Formula & Symmetry & Case & Theory & Remark & Result \\
\hline
Pd6AlSn2 & P-62m & (10-10) surface, 12.1 Å film & r2SCAN meta-GGA & - & mean distance to the nearest neighbour 2.565 Å; distance between the film's outermost nuclei 10.33 Å; shortest distance between two atoms 2.462 Å \\
CsBa2O6At & No. 148 & lattice fixed to that of RbBa2O6At & r2SCAN meta-GGA & - & mean distance to the nearest neighbour 2.186 Å; mean distance from the Cs site to its 6 nearest neighbours 2.778 Å \\
SrAg2IrF8 & No. 10 & lattice fixed to that of BaAg2IrF8 & r2SCAN meta-GGA & - & mean distance to the nearest neighbour 2.152 Å; mean distance from the Sr site to its 8 nearest neighbours 2.605 Å \\
SrPdO3 & No. 194 & lattice fixed to that of BaPdO3 & HSE06 hybrid DFT & - & mean distance to the nearest neighbour 2.170 Å; mean distance from the Sr site to its 18 nearest neighbours 3.191 Å \\
TaPd5Al4 & No. 123 & (1 1 0) surface plane, slab thickness = 6.3 Å & r2SCAN meta-GGA & - & mean distance to the nearest neighbour 2.564 Å; distance between the film's outermost nuclei 4.440 Å; shortest distance between two atoms 2.470 Å \\
VZnBr4 & No. 12 & lattice fixed to that of VCdBr4 & r2SCAN+D3(BJ) & - & mean distance to the nearest neighbour 2.661 Å; mean distance from the Zn site to its 6 nearest neighbours 2.661 Å \\
ZrAgAl & No. 189 & lattice fixed to that of ZrPtAl & DFT (PBEsol) & - & mean distance to the nearest neighbour 2.674 Å; mean distance from the Ag site to its 9 nearest neighbours 2.730 Å \\
PtTe & No. 166 & strained +0.75% in shear between [11-20] and [1-100] & r2SCAN+D3(BJ) & - & mean distance to the nearest neighbour 2.596 Å; shortest distance from Te to its first shell of neighbours 2.596 Å; longest distance from Te to its first shell of neighbours 2.597 Å \\
AlSiO3 & - & (10-10)-oriented film, ~8 Å thick, indexed on the ordered crystal's axes, outermost O replaced by S & DFT (PBEsol) & - & mean distance to the nearest neighbour 1.809 Å; height between the outermost atoms 8.038 Å; distance from a replaced site to the nearest atom of the rest of the film 2.154 Å \\
Cd2Pb2SeTe3 & No. 160 & lattice fixed to that of Cd2Hg2SeTe3 & r2SCAN meta-GGA & - & mean distance to the nearest neighbour 2.759 Å; mean distance from the Pb site to its 4 nearest neighbours 2.915 Å \\
Bi4As2Se3 & No. 164 & uniaxial strain ∥ [1-100]: +1.5%, transverse dimensions constant & HSE06+D3 & - & mean distance to the nearest neighbour 2.878 Å; shortest distance from Se to its first shell of neighbours 2.835 Å; longest distance from Se to its first shell of neighbours 3.085 Å \\
RuCuZn2 & R-3m & (11-20) surface, 13.4 Å film & r2SCAN meta-GGA & - & mean distance to the nearest neighbour 2.531 Å; distance between the film's outermost nuclei 12.11 Å; shortest distance between two atoms 2.391 Å \\
Ca2CuGe2 & C2/m & +1% uniaxial strain along [100], other dimensions held & r2SCAN meta-GGA & - & mean distance to the nearest neighbour 2.735 Å; shortest distance from Ge to its first shell of neighbours 2.506 Å; longest distance from Ge to its first shell of neighbours 3.266 Å \\
Au2Al2SeS3 & No. 5 & lattice fixed to that of Ag2Al2SeS3 & HSE06 hybrid DFT & - & mean distance to the nearest neighbour 2.316 Å; mean distance from the Au site to its 4 nearest neighbours 2.678 Å \\
Cu2HfP2 & No. 164 & (0001) biaxial strain, ε_∥ = -1.5%, ε_⊥ = 0 & r2SCAN meta-GGA & - & mean distance to the nearest neighbour 2.344 Å; shortest distance from P to its first shell of neighbours 2.272 Å; longest distance from P to its first shell of neighbours 2.632 Å \\
TaPt2S2Se4 & P3m1 & +2% uniaxial strain along [11-20], other dimensions held & r2SCAN+D3(BJ) & - & mean distance to the nearest neighbour 2.487 Å; shortest distance from Pt to its first shell of neighbours 2.409 Å; longest distance from Pt to its first shell of neighbours 2.499 Å \\
Sb4S2SeTe3 & No. 8 & atomically thin sheet, 1-layer slab & r2SCAN+D3(BJ) & - & mean distance to the nearest neighbour 2.774 Å; height between the outermost atoms 7.222 Å; lattice constant a 4.072 Å; lattice constant b 7.177 Å \\
InGaB2N4 & No. 121 & uniaxial strain ∥ [001]: +1.6%, transverse dimensions constant & r2SCAN meta-GGA & - & mean distance to the nearest neighbour 1.759 Å; shortest distance from B to its first shell of neighbours 1.673 Å; longest distance from B to its first shell of neighbours 1.673 Å \\
GeO2 (germania) & No. 33 & uniaxial strain ∥ [100]: +1%, transverse dimensions constant & r2SCAN meta-GGA & doubtful: two programs disagree under PBEsol & mean distance to the nearest neighbour 1.743 Å; shortest distance from O to its first shell of neighbours 1.742 Å; longest distance from O to its first shell of neighbours 1.748 Å \\
RbLiSeO4 & No. 216 & lattice fixed to that of CsLiSeO4 & HSE06 hybrid DFT & - & mean distance to the nearest neighbour 1.927 Å; mean distance from the Rb site to its 16 nearest neighbours 3.444 Å \\
RbReCl6 & R-3 & on the lattice of CsReCl6 & r2SCAN meta-GGA & - & mean distance to the nearest neighbour 2.487 Å; mean distance from the Rb site to its 12 nearest neighbours 3.660 Å \\
Mg2Cd3Se2Te3 & No. 44 & (1 0 0) surface plane, slab thickness = 8.9 Å & HSE06 hybrid DFT & - & mean distance to the nearest neighbour 2.666 Å; distance between the film's outermost nuclei 7.748 Å; shortest distance between two atoms 2.545 Å \\
Cu4P3S4 & No. 2 & (001) biaxial strain, ε_∥ = -2.4%, ε_⊥ = 0 & r2SCAN meta-GGA & - & mean distance to the nearest neighbour 2.133 Å; shortest distance from Cu to its first shell of neighbours 2.174 Å; longest distance from Cu to its first shell of neighbours 2.892 Å \\
Pd3Zn & Pm-3m & +1.5% biaxial strain in the (001) plane, other dimensions held & r2SCAN meta-GGA & - & mean distance to the nearest neighbour 2.758 Å; shortest distance from Zn to its first shell of neighbours 2.758 Å; longest distance from Zn to its first shell of neighbours 2.779 Å \\
NiWO4 & P2/c & spins 90° spiral & DFT (PBEsol) & - & mean distance to the nearest neighbour 1.878 Å \\
PdNiTe & No. 62 & (0 1 0) surface plane, slab thickness = 9.4 Å & r2SCAN meta-GGA & - & mean distance to the nearest neighbour 2.520 Å; distance between the film's outermost nuclei 8.381 Å; shortest distance between two atoms 2.429 Å \\
Ti2Ni & No. 139 & lattice fixed to that of Ti2Au & r2SCAN meta-GGA & - & mean distance to the nearest neighbour 2.756 Å; mean distance from the Ni site to its 12 nearest neighbours 2.842 Å \\
YCuNiP2 & No. 119 & lattice fixed to that of CaCuNiP2 & r2SCAN meta-GGA & - & mean distance to the nearest neighbour 2.449 Å; mean distance from the Y site to its 16 nearest neighbours 3.043 Å \\
InSb2Se & No. 2 & (0 1 0) surface plane, slab thickness = 13.9 Å & HSE06 hybrid DFT & - & mean distance to the nearest neighbour 2.747 Å; distance between the film's outermost nuclei 12.52 Å; shortest distance between two atoms 2.664 Å \\
Y2Li2In & P4/mbm & on the lattice of Y2Cu2In & DFT (PBEsol) & - & mean distance to the nearest neighbour 2.747 Å; mean distance from the Li site to its first shell of neighbours 2.637 Å \\
BaBiS2F & No. 129 & (1 0 0) surface plane, slab thickness = 4.2 Å & HSE06 hybrid DFT & - & mean distance to the nearest neighbour 2.518 Å; distance between the film's outermost nuclei 4.515 Å; shortest distance between two atoms 2.425 Å \\
CsRbTl2Hg2S4 & No. 3 & (001) biaxial strain, ε_∥ = +1%, ε_⊥ = 0 & r2SCAN meta-GGA & - & mean distance to the nearest neighbour 2.675 Å; shortest distance from Hg to its first shell of neighbours 2.340 Å; longest distance from Hg to its first shell of neighbours 2.341 Å \\